DFT results

K3PmSm2O6 (C2/m, no. 12) was studied in r2SCAN, where its nearest neighbours (Sm–O) equals 2.37 Å, its nearest neighbours (Pm–O) equals 2.39 Å and its nearest neighbours (K–O) equals 2.81 Å. Within r2SCAN, Mo2RuB2 (Pnnm) is found to have a nearest neighbours (B–B) of 1.86 Å, a nearest neighbours (Ru–B) of 2.17 Å and a nearest neighbours (Mo–B) of 2.28 Å. Within r2SCAN, WCrB2 (I41md) is found to have a nearest neighbours (B–B) of 1.84 Å, a nearest neighbours (Cr–B) of 2.23 Å and a nearest neighbours (W–B) of 2.27 Å. Ba3Fe2RhO9 (P6_3mc, no. 186) was studied in r2SCAN+U, where its nearest neighbours (Fe–O) equals 1.91 Å, its nearest neighbours (Rh–O) equals 1.94 Å and its nearest neighbours (Ba–O) equals 2.83 Å. LiOsO4 (P2/c, no. 13) was studied in r2SCAN, where its nearest neighbours (Os–O) equals 1.75 Å and its nearest neighbours (Li–O) equals 2.10 Å. K3Tl3PbBr8 (R-3m) was studied in r2SCAN+rVV10, where its nearest neighbours (Pb–Br) equals 3.05 Å, its nearest neighbours (K–Br) equals 3.25 Å and its nearest neighbours (Tl–Br) equals 3.31 Å. Rb2HfO3 (Cmcm) was studied in r2SCAN, where its nearest neighbours (Hf–O) equals 1.90 Å and its nearest neighbours (Rb–O) equals 2.82 Å. Mg2PtZn3 (R-3m) was studied in r2SCAN, where its nearest neighbours (Zn–Zn) equals 2.54 Å, its nearest neighbours (Pt–Zn) equals 2.59 Å and its nearest neighbours (Mg–Pt) equals 2.97 Å. Within r2SCAN, Rh5Pt6Zn (Immm, no. 71) is found to have a nearest neighbours (Rh–Rh) of 2.71 Å, a nearest neighbours (Pt–Zn) of 2.72 Å and a nearest neighbours (Rh–Pt) of 2.72 Å. Within r2SCAN, Sr3La(CN2)2F5 (Cm, no. 8) is found to have a nearest neighbours (C–N) of 1.23 Å, a nearest neighbours (La–F) of 2.44 Å and a nearest neighbours (Sr–F) of 2.47 Å. EuAt2·2H2O (C2/c, no. 15) was studied in r2SCAN, where its nearest neighbours (O–H) equals 0.98 Å, its nearest neighbours (Eu–O) equals 2.71 Å and its nearest neighbours (H–At) equals 2.71 Å. Within r2SCAN, Ca4Sn2F (I4/mmm, no. 139) is found to have a nearest neighbours (Ca–F) of 2.33 Å and a nearest neighbours (Ca–Sn) of 3.26 Å. Within r2SCAN+U, CrNpO4(OH)2 (P-1) is found to have a nearest neighbours (O–H) of 0.97 Å, a nearest neighbours (Np–O) of 1.90 Å and a nearest neighbours (Cr–O) of 1.96 Å. UNi2P2 (I4/mmm, no. 139) was studied in r2SCAN, where its nearest neighbours (Ni–P) equals 2.26 Å and its nearest neighbours (U–P) equals 2.97 Å. Mg6MnN5 (P6_3/mcm, no. 193) was studied in r2SCAN, where its nearest neighbours (Mn–N) equals 1.74 Å and its nearest neighbours (Mg–N) equals 2.11 Å. Within r2SCAN+rVV10, Ba6Au2Zn (Fmmm) is found to have a nearest neighbours (Ba–Au) of 3.37 Å and a nearest neighbours (Ba–Zn) of 3.43 Å. Within r2SCAN+rVV10, Tl4InI5 (I4/m, no. 87) is found to have a nearest neighbours (In–I) of 3.45 Å and a nearest neighbours (Tl–I) of 3.47 Å. Ni7IrPt4 (P-3m1, no. 164) was studied in r2SCAN, where its nearest neighbours (Ni–Ni) equals 2.43 Å, its nearest neighbours (Ni–Ir) equals 2.57 Å and its nearest neighbours (Ni–Pt) equals 2.63 Å. Sc6Mg5Zn (Cmmm, no. 65) was studied in r2SCAN, where its nearest neighbours (Sc–Zn) equals 2.95 Å and its nearest neighbours (Sc–Mg) equals 3.03 Å. LaPTe (Pnma, no. 62) was studied in r2SCAN+rVV10, where its nearest neighbours (P–P) equals 2.27 Å, its nearest neighbours (La–P) equals 2.97 Å and its nearest neighbours (La–Te) equals 3.14 Å. Within r2SCAN, Li2PtSi3 (P6_3/mmc, no. 194) is found to have a nearest neighbours (Si–Si) of 2.38 Å, a nearest neighbours (Pt–Si) of 2.49 Å and a nearest neighbours (Li–Si) of 2.82 Å. Tl2OsF6 (P-3m1, no. 164) was studied in r2SCAN, where its nearest neighbours (Os–F) equals 1.95 Å and its nearest neighbours (Tl–F) equals 2.93 Å. Sr3Fe2O7 (I4/mmm) was studied in r2SCAN, where its nearest neighbours (Fe–O) equals 1.91 Å and its nearest neighbours (Sr–O) equals 2.51 Å. Within r2SCAN, Zr5Mn4Au (P4/mmm) is found to have a nearest neighbours (Zr–Mn) of 2.92 Å and a nearest neighbours (Zr–Au) of 3.00 Å.